Calculated properties

We ran PET-OMat-S+D3(BJ) (machine-learned potential) on W3MoS4Se4 (P3m1) and found that its volume of the conventional unit cell (12 atoms) is 224.7 Å³. When C3Si7 (R3m) is calculated with MACE-MPA-0 (machine-learned potential), the unit cell volume (hexagonal axes, Z = 3) is 394.9 Å³. When PdAuSn2 (P-3m1) is calculated with DFT (r2SCAN), the conventional cell volume (Z = 1) is 85.40 Å³ and the volume per atom is 21.35 Å³. When C<sub>2</sub>BrNO (P-1) is calculated with SevenNet-l3i5+D3(BJ) (machine-learned potential), the volume of the conventional unit cell is 202.1 Å³ and the number of formula units Z is 2.